Computed values

Q: What does PBEsol give for TiGeSi (space group #15)?
A: The volume of the unit cell is 175.7 Å³ and the number of formula units Z is 4.

Task: estimate the r2SCAN+rVV10 result for Cs4BeBi2 (space group R-3m).
Answer: unit cell volume (hexagonal axes, 21 atoms) 1075 Å³ and volume per atom 51.18 Å³

Task: estimate the r2SCAN result for sodium amide (space group #82).
Answer: cell volume 391.4 Å³ and number of formula units Z 8

Q: What does r2SCAN give for HfNbPd (space group #129)?
A: The unit-cell volume (Z = 2) is 108.7 Å³ and the volume per atom is 18.11 Å³.

Task: estimate the SevenNet-0 (machine-learned potential) result for B2 CoGa (space group #221).
Answer: conventional cell volume (2 atoms) 23.93 Å³ and volume per atom 11.97 Å³

Q: What does r2SCAN give for Sr3ZnSi2O8 (space group C2/c)?
A: The cell volume V (56 atoms) is 719.0 Å³.

Q: What does LDA+U give for ordered Ge0.5Si0.5O2 (space group #65)?
A: The unit cell volume is 100.7 Å³ and the number of atoms in the cell is 12.

Task: estimate the r2SCAN result for YZn3 (space group #63).
Answer: volume of the unit cell (16 atoms) 294.1 Å³

Q: What does r2SCAN give for Mg2Be3STe4 (space group #160)?
A: The unit cell volume (hexagonal axes, Z = 3) is 751.7 Å³.

Q: What does PBE+U give for SrCuVF7 (space group #5)?
A: The unit cell volume is 531.2 Å³ and the number of atoms in the cell is 40.

Q: What does LDA give for ordered Hf0.5Ti0.5O2 (space group #65)?
A: The volume of the unit cell (12 atoms) is 133.1 Å³.

Task: estimate the r2SCAN+rVV10 result for Ag2HgGeSe2S2 (space group #5).
Answer: unit cell volume (Z = 2) 389.3 Å³